Calculated properties

* FeNi4Pt3 [Immm]: r2SCAN energy above hull 17 meV/atom, cohesive energy 5.22 eV/atom, states at Fermi level 0.82 per eV per atom, unenhanced Sommerfeld coefficient 15.36 mJ/(mol K²), density 14.31 g/cm³, formation energy with spin-orbit coupling -0.172 eV/atom
* Ni2MnIn intermetallic [#139]: r2SCAN energy above hull 44 meV/atom, cohesive energy 3.95 eV/atom, states at Fermi level 0.41 per eV per atom, unenhanced Sommerfeld coefficient 3.84 mJ/(mol K²), density 8.70 g/cm³